PET-OMat, harmonic, at constant volume, on a structure that the potential relaxed and DFT didn't gives CuIr₂O₅ (space group Pc) a harmonic heat capacity at 298 K by a learned potential of 148.0 J/(mol K).
PET-OMat, harmonic, at constant volume, on a structure that the potential relaxed and DFT didn't predicts that TlRuO4 (space group P21/c) has a harmonic heat capacity at 298 K by a learned potential of 120.6 J/(mol K).
PET-OMat, harmonic, at constant volume, on a structure that the potential relaxed and DFT didn't predicts that CrIn₂O₃ (space group P3̄) has a harmonic heat capacity at 298 K by a learned potential of 121.2 J/(mol K).
a learned potential, harmonic, at constant volume, without any electrons' part, on a structure that the potential relaxed and DFT didn't predicts that SrMg2O3 (space group Immm) has a harmonic heat capacity at 298 K by a learned potential of 115.8 J/(mol K).
a learned potential, harmonic, at constant volume, on a structure that the potential relaxed and DFT didn't predicts that Cd₇Mg₈O₁₆Pb (space group P1̄) has a harmonic heat capacity at 298 K by a learned potential of 662 J/(mol K).
a learned potential, harmonic, at constant volume, without any electrons' part, on a structure that the potential relaxed and DFT didn't predicts that BaGe₄Rh₂S₆ (space group Pbca) has a harmonic heat capacity at 298 K by a learned potential of 291 J/(mol K).
PET-MAD, harmonic, at constant volume, on a structure that the potential relaxed and DFT didn't gives Ti2SnO6 (space group P21/c) a harmonic heat capacity at 298 K by a learned potential of 167.4 J/(mol K).
a learned potential, harmonic, at constant volume, without any electrons' part, on a structure that the potential relaxed and DFT didn't gives FeO₈P₂Zn₂ (space group P3̄) a harmonic heat capacity at 298 K by a learned potential of 217 J/(mol K).
a learned potential, harmonic, at constant volume, without any electrons' part, on a structure that the potential relaxed and DFT didn't gives YTiRuO6 (space group P2/c) a harmonic heat capacity at 298 K by a learned potential of 166.5 J/(mol K).
PET-MAD, harmonic, at constant volume, on a structure that the potential relaxed and DFT didn't gives Cd₂Cu₂O₅ (space group Pna2₁) a harmonic heat capacity at 298 K by a learned potential of 176.4 J/(mol K).
a learned potential, harmonic, at constant volume, without any electrons' part, on a structure that the potential relaxed and DFT didn't predicts that BaN₂Ti (space group P4/nmm) has a harmonic heat capacity at 298 K by a learned potential of 78.4 J/(mol K).
a learned potential, harmonic, at constant volume, without any electrons' part, on a structure that the potential relaxed and DFT didn't gives AgZn2InTe4 (space group I-42m) a harmonic heat capacity at 298 K by a learned potential of 192.8 J/(mol K).
PET-OMat, harmonic, at constant volume, on a structure that the potential relaxed and DFT didn't gives SrCu3O3 (space group Cmmm) a harmonic heat capacity at 298 K by a learned potential of 152.6 J/(mol K).
a learned potential, harmonic, at constant volume, without any electrons' part, on a structure that the potential relaxed and DFT didn't predicts that Ru₂Si₃Tc₂Ti (space group I4̄2d) has a harmonic heat capacity at 298 K by a learned potential of 177.6 J/(mol K).
a learned potential, harmonic, at constant volume, without any electrons' part, on a structure that the potential relaxed and DFT didn't gives B₄Ru (space group P4₂/nmc) a harmonic heat capacity at 298 K by a learned potential of 75.5 J/(mol K).
PET-MAD, harmonic, at constant volume, on a structure that the potential relaxed and DFT didn't predicts that N₅WY₃ (space group Pnma) has a harmonic heat capacity at 298 K by a learned potential of 175.5 J/(mol K).
PET-OMat, harmonic, at constant volume, on a structure that the potential relaxed and DFT didn't predicts that Y2ZnRuO6 (space group P21/m) has a harmonic heat capacity at 298 K by a learned potential of 201 J/(mol K).
PET-MAD, harmonic, at constant volume, on a structure that the potential relaxed and DFT didn't predicts that Y2TaPdS6 (space group P21/c) has a harmonic heat capacity at 298 K by a learned potential of 229 J/(mol K).
a learned potential, harmonic, at constant volume, on a structure that the potential relaxed and DFT didn't gives CrCs₈FN₉O₅ (space group P1) a harmonic heat capacity at 298 K by a learned potential of 480 J/(mol K).
a learned potential, harmonic, at constant volume, without any electrons' part, on a structure that the potential relaxed and DFT didn't predicts that Co₂InZr₂ (space group P4/mbm) has a harmonic heat capacity at 298 K by a learned potential of 119.5 J/(mol K).
a learned potential, harmonic, at constant volume, without any electrons' part, on a structure that the potential relaxed and DFT didn't gives CuCdGaS3 (space group C2221) a harmonic heat capacity at 298 K by a learned potential of 135.0 J/(mol K).
a learned potential, harmonic, at constant volume, without any electrons' part, on a structure that the potential relaxed and DFT didn't predicts that GdO₆RbTi₂ (space group Cmc2₁) has a harmonic heat capacity at 298 K by a learned potential of 195 J/(mol K).
a learned potential, harmonic, at constant volume, without any electrons' part, on a structure that the potential relaxed and DFT didn't gives Fe2TiO5 (space group C2/c) a harmonic heat capacity at 298 K by a learned potential of 150.4 J/(mol K). In the lab, Fe2TiO5 (pseudobrookite, Cmcm) shows a heat capacity of 164.3 J/(mol K) (298 K).
PET-MAD, harmonic, at constant volume, on a structure that the potential relaxed and DFT didn't gives Al₂CuSiTe₆ (space group C2) a harmonic heat capacity at 298 K by a learned potential of 233 J/(mol K).
PET-MAD, harmonic, at constant volume, on a structure that the potential relaxed and DFT didn't gives RhS₃Ti (space group P2₁/m) a harmonic heat capacity at 298 K by a learned potential of 111.0 J/(mol K).
PET-OMat, harmonic, at constant volume, on a structure that the potential relaxed and DFT didn't predicts that Ni₂O₆SiTi (space group P2₁/c) has a harmonic heat capacity at 298 K by a learned potential of 181 J/(mol K).
PET-MAD, harmonic, at constant volume, on a structure that the potential relaxed and DFT didn't gives Al₅MgNi (space group I4/mmm) a harmonic heat capacity at 298 K by a learned potential of 157.5 J/(mol K).
a learned potential, harmonic, at constant volume, without any electrons' part, on a structure that the potential relaxed and DFT didn't gives ordered GaSb₀.₈₇₅As₀.₁₂₅ (space group F4̄3m) a harmonic heat capacity at 298 K by a learned potential of 47.2 J/(mol K).
a learned potential, harmonic, at constant volume, on a structure that the potential relaxed and DFT didn't gives Al₃F₁₂MgNO (space group R3m) a harmonic heat capacity at 298 K by a learned potential of 340 J/(mol K).
PET-MAD, harmonic, at constant volume, on a structure that the potential relaxed and DFT didn't gives Cu₄GeO₄ (space group P4₂/n) a harmonic heat capacity at 298 K by a learned potential of 180.0 J/(mol K).
a learned potential, harmonic, at constant volume, without any electrons' part, on a structure that the potential relaxed and DFT didn't predicts that ScTi2N3 (space group P-3m1) has a harmonic heat capacity at 298 K by a learned potential of 106.8 J/(mol K).
PET-MAD, harmonic, at constant volume, on a structure that the potential relaxed and DFT didn't predicts that AuBiO₅S (space group P2₁/c) has a harmonic heat capacity at 298 K by a learned potential of 144.0 J/(mol K).